Calculated properties

r2SCAN meta-GGA predicts that CuAu₂VTe₄ [P4̄2m] has a net moment of 0.00 μB/formula unit. GGA-PBEsol predicts that FeNiF4 [Cmmm] has a total magnetic moment per formula unit of 6.0 μB. rev-vdW-DF2 gives BeMnPCl [Cm] a net moment of 0.00 μB/formula unit. r²SCAN+rVV10 gives LiRaBr3 [Pm-3m] a magnetic moment of 0.00 μB/formula unit. r2SCAN meta-GGA gives Mg₂Cu₃Ga [R3̄m] a magnetic moment of 0.00 μB per formula unit. r2SCAN meta-GGA gives Ca₂GaSn [Amm2] a total magnetic moment per formula unit of 0.00 μB. WC gives spinel nickel germanate (remark: other calculations of this phase find no net moment) a total spin moment per formula unit of 4.00 μB. HISS gives FeCoNi₃Pt₃ [C2/m] (remark: another spin order may be lower) a total spin moment of 9.60 μB/formula unit.